Simulation summary

r²SCAN run on monoclinic ordered PtGe₀.₂₅Si₀.₇₅ (Pm) finished: energy above hull = 11 meV/atom, cohesive energy = 5.71 eV/atom, states at Fermi level = 0.23 per eV per atom, unenhanced Sommerfeld coefficient = 1.08 mJ/(mol K²), density = 12.61 g/cm³, formation energy with spin-orbit coupling = -0.603 eV/atom
r2SCAN+rVV10 run on monoclinic Y₄IrCl₅ (yttrium iridium chloride) (C2/m) finished: energy above hull = 33 meV/atom, cohesive energy = 5.17 eV/atom, states at Fermi level = 0.35 per eV per atom, unenhanced Sommerfeld coefficient = 8.3 mJ/(mol K²), density = 4.43 g/cm³, formation energy with spin-orbit coupling = -2.015 eV/atom
r²SCAN run on cubic Mn₃IrSi (manganese iridium silicide) (P2₁3) finished: energy above hull = 0.0 meV/atom, cohesive energy = 4.78 eV/atom, states at Fermi level = 0.43 per eV per atom, unenhanced Sommerfeld coefficient = 5.05 mJ/(mol K²), density = 9.20 g/cm³, formation energy with spin-orbit coupling = -0.480 eV/atom
r²SCAN run on tetragonal CaCoRhGe₂ (calcium cobalt rhodium germanide) (I4̄m2) finished: energy above hull = 24 meV/atom, cohesive energy = 4.61 eV/atom, states at Fermi level = 0.31 per eV per atom, unenhanced Sommerfeld coefficient = 3.70 mJ/(mol K²), density = 6.78 g/cm³
r²SCAN run on monoclinic Ca₃Au₄Ge₂ (calcium gold germanide) (C2/m) finished: energy above hull = 40 meV/atom, cohesive energy = 3.82 eV/atom, states at Fermi level = 0.44 per eV per atom, unenhanced Sommerfeld coefficient = 9.36 mJ/(mol K²), density = 8.92 g/cm³, formation energy with spin-orbit coupling = -0.754 eV/atom
r²SCAN run on orthorhombic Y₂ScCuAl₃Ge₂ (Amm2) finished: energy above hull = 7 meV/atom, cohesive energy = 4.56 eV/atom, states at Fermi level = 0.40 per eV per atom, unenhanced Sommerfeld coefficient = 8.37 mJ/(mol K²), density = 5.03 g/cm³
r²SCAN run on Sr2RhIr3 (R-3m) finished: energy above hull = 30 meV/atom, cohesive energy = 5.39 eV/atom, states at Fermi level = 0.73 per eV per atom, unenhanced Sommerfeld coefficient = 10.32 mJ/(mol K²), density = 12.45 g/cm³, formation energy with spin-orbit coupling = -0.328 eV/atom
r²SCAN run on Ni3Pt (Imm2) finished: energy above hull = 74 meV/atom, cohesive energy = 4.93 eV/atom, states at Fermi level = 1.00 per eV per atom, unenhanced Sommerfeld coefficient = 9.40 mJ/(mol K²), density = 12.82 g/cm³, formation energy with spin-orbit coupling = -0.016 eV/atom
r2SCAN+rVV10 run on monoclinic FeRuSb₆ (iron ruthenium antimonide) (C2/m) finished: energy above hull = 38 meV/atom, cohesive energy = 3.62 eV/atom, states at Fermi level = 0.18 per eV per atom, unenhanced Sommerfeld coefficient = 3.36 mJ/(mol K²), density = 7.39 g/cm³, formation energy with spin-orbit coupling = -0.071 eV/atom
r²SCAN run on monoclinic intermetallic Ti₆ZnGa₂ (C2/m) finished: energy above hull = 77 meV/atom, cohesive energy = 4.21 eV/atom, states at Fermi level = 0.73 per eV per atom, unenhanced Sommerfeld coefficient = 15.48 mJ/(mol K²), density = 5.56 g/cm³
r²SCAN run on hexagonal intermetallic NiZn₁₅ (P6̄m2) finished: energy above hull = 18 meV/atom, cohesive energy = 1.72 eV/atom, states at Fermi level = 0.16 per eV per atom, unenhanced Sommerfeld coefficient = 6.1 mJ/(mol K²), density = 7.92 g/cm³
r2SCAN+U run on orthorhombic BaLa₂TiO₅ (barium lanthanum titanium oxide) (Immm) finished: energy above hull = 42 meV/atom, states at Fermi level = 0.03 per eV per atom, unenhanced Sommerfeld coefficient = 0.63 mJ/(mol K²), density = 6.40 g/cm³